r2SCAN+U predicts that Pb3Mn2PaO9 (P-3m1) has a theoretical whole band gap of the insulating spin of 2.85 eV. r2SCAN+rVV10 gives orthorhombic Cs3CrSe4 (Aem2) a theoretical whole band gap of the insulating spin of 1.95 eV. r2SCAN+U predicts that monoclinic Ag4Ni2F9 (C2/c) has a theoretical whole band gap of the insulating spin of 2.22 eV. r2SCAN meta-GGA predicts that Ba2SrSbO6 (R-3) has a theoretical whole band gap of the insulating spin of 5.04 eV.